C17H22B10 (P-1, #2), at 1.5 gigapascals; DD-RSH-CAM; theoretical VBM–CBM gap: 3.44 eV